We ran DFT-HSE06 on tetragonal SrZnPF (space group P4/nmm) and found that its unit cell volume (8 atoms) is 147.3 Å³.
We ran DFT-r2SCAN on trigonal TlGeBiI₆ (space group P312) and found that its unit cell volume is 400.9 Å³ and its number of formula units Z is 1.
We ran DFT-r2SCAN on hexagonal Cu₂GeO₃ (space group P6₃/m) and found that its unit cell volume (36 atoms) is 495.7 Å³.
When rhombohedral Ca₄RhPd₂ (space group R3̄m) is calculated with DFT-r2SCAN, the unit cell volume (hexagonal axes, 21 atoms) is 506.9 Å³.
When trigonal TiNbAlC (space group P3̄m1) is calculated with DFT (LDA), the unit cell volume (8 atoms) is 110.2 Å³.
We ran DFT-r2SCAN on orthorhombic Sc₂TaNbO₈ (space group Immm) and found that its unit cell volume is 286.4 Å³ and its number of formula units Z is 2.
We ran r²SCAN+rVV10 on tetragonal Ca₁₀As₄O₃ (space group I4/mmm) and found that its unit cell volume (Z = 2) is 715.4 Å³.
When cubic La₂AgSi (space group Fm3̄m) is calculated with MS0, the unit cell volume is 422.0 Å³ and the number of formula units Z is 4.
When triclinic Ba₅ZnIr₄O₁₈ (space group P1) is calculated with DFT-r2SCAN, the unit cell volume (Z = 1) is 431.5 Å³.
We ran DFT-r2SCAN on monoclinic V₆MoGe₂ (space group C2/m) and found that its unit cell volume is 245.9 Å³, its number of atoms in the cell is 18 and its volume per atom is 13.66 Å³.
When B2 ruthenium aluminide is calculated with DFT (LDA), the unit cell volume (Z = 1) is 25.85 Å³ and the volume per atom is 12.92 Å³.
When Cs2KRbO4Cl2 (space group Cm) is calculated with r²SCAN+D4, the unit cell volume is 557.7 Å³, the number of formula units Z is 2 and the volume per atom is 27.89 Å³.
We ran DFT-r2SCAN on hexagonal LaAlSi (space group P6̄m2) and found that its unit cell volume (3 atoms) is 69.36 Å³ and its volume per atom is 23.12 Å³.
We ran DFT-PBEsol on FeCoNi (space group Amm2) and found that its unit cell volume (Z = 4) is 127.6 Å³ and its volume per atom is 10.64 Å³.
We ran DFT-r2SCAN on rhombohedral calcium titanium oxide (CaTiO₃) (space group R3c) and found that its unit cell volume (hexagonal axes, 30 atoms) is 340.1 Å³ and its volume per atom is 11.34 Å³.
When BaGd2CuO5 (space group Pnma) is calculated with revPBE, the unit cell volume (Z = 4) is 534.6 Å³ and the volume per atom is 14.85 Å³.
When Pr2Cr3Co14 (space group R-3m) is calculated with DFT-r2SCAN, the unit cell volume (hexagonal axes) is 769.5 Å³ and the number of formula units Z is 3.
We ran PET-MAD-S 1.6+D3(BJ) (machine-learned potential) on hexagonal ZIS (space group P6₃mc) and found that its unit cell volume (14 atoms) is 317.2 Å³.
We ran DFT-PBEsol on trigonal AuCuSn₂ (space group P3̄m1) and found that its unit cell volume is 81.15 Å³, its number of atoms in the cell is 4 and its volume per atom is 20.29 Å³.
When TaAl (space group R-3m) is calculated with EAM (force field) (remark: doubtful: it relaxed to a cell whose proportions differ from the given one's by over 8%), the unit cell volume (hexagonal axes) is 105.4 Å³ and the number of atoms in the cell is 6.
When CdGe4Se2Te3 (space group I4mm) is calculated with PET-OMat-S (machine-learned potential), the unit cell volume is 537.0 Å³, the number of formula units Z is 2 and the volume per atom is 26.85 Å³.
We ran SCAN on tetragonal ScRhAu₂ (space group P4/mmm) and found that its unit cell volume (Z = 1) is 64.66 Å³ and its volume per atom is 16.17 Å³.
We ran DFT (LDA) on monoclinic PdGa₂S₄ (space group C2/m) and found that its unit cell volume is 273.3 Å³ and its number of formula units Z is 2.
We ran r²SCAN+D3 on cubic PrPt₂ (space group Fd3̄m) and found that its unit cell volume is 465.6 Å³, its number of atoms in the cell is 24 and its volume per atom is 19.40 Å³.
When SnGe7Te8 (space group R3m) is calculated with r²SCAN+rVV10, the unit cell volume (hexagonal axes, 48 atoms) is 1339 Å³.
When RbErZnSe3 (space group Cmcm) is calculated with r²SCAN+rVV10, the unit cell volume (Z = 4) is 660.0 Å³.
When Mg2MoGa3 (space group Cmcm) is calculated with DFT-r2SCAN, the unit cell volume is 418.8 Å³ and the number of formula units Z is 4.
We ran DFT-r2SCAN on monoclinic SrCu₂Sn₂ (space group C2/m) and found that its unit cell volume (10 atoms) is 223.5 Å³ and its volume per atom is 22.35 Å³.
We ran DFT-r2SCAN on orthorhombic ordered Mg₀.₂Cd₀.₈Se₀.₂Te₀.₈ (space group Imm2) and found that its unit cell volume is 668.7 Å³, its number of atoms in the cell is 20 and its volume per atom is 33.43 Å³.
We ran DFT-HSE06 on trigonal VMoN₂ (space group P3̄m1) and found that its unit cell volume (Z = 1) is 36.23 Å³.
When monoclinic Fe₂CoPdNi₂ (space group C2/m) is calculated with EAM (force field), the unit cell volume is 143.3 Å³ and the number of formula units Z is 2.
When monoclinic Tl₂Hg₄Zn₃Sn₃O₁₆ (space group P2) is calculated with DFT-r2SCAN, the unit cell volume (Z = 1) is 383.0 Å³.